Simulation summary

[SevenNet-l3i5 (machine-learned potential)] NaAuO (P4/mmm): unit cell volume = 48.14 Å³, number of atoms in the cell = 3
[DFT (r2SCAN)] Ca5Ge3H (I4/mcm): unit cell volume (36 atoms) = 860.4 Å³
[DFT (r2SCAN)] intermetallic LaRhSn (P-62m, #189): unit cell volume = 207.3 Å³, number of formula units Z = 3, volume per atom = 23.03 Å³
[r2SCAN+rVV10] PbMg2S3 (P3m1): unit cell volume (Z = 1) = 155.1 Å³
[optB86b-vdW] C6Si3Ta2W (P3m1, #156): unit cell volume (12 atoms) = 144.7 Å³
[DFT-PBE] L12 NbRh3: unit cell volume = 58.92 Å³, number of formula units Z = 1, volume per atom = 14.73 Å³
[r2SCAN+rVV10] Ag3TeI (Pmmn): unit cell volume = 307.7 Å³, number of atoms in the cell = 10
[hybrid DFT (HSE06)] ZrIrAuAl (F-43m): unit cell volume = 270.4 Å³, number of formula units Z = 4
[HSE06+D3] TaI2Cl2 (Immm): unit cell volume (Z = 4) = 575.8 Å³, volume per atom = 28.79 Å³
[DFT (r2SCAN)] HfRhSn (P-62m): unit cell volume = 167.7 Å³, number of atoms in the cell = 9
[GFN1-xTB (tight binding)] zirconium titanium sulfide (ZrTi3S8) (R-3m, #166): unit cell volume (hexagonal axes) = 708.2 Å³, number of atoms in the cell = 36
[DFT-PBEsol] intermetallic CaMg3 (P6_3/mmc, #194): unit cell volume (Z = 2) = 210.2 Å³, volume per atom = 26.27 Å³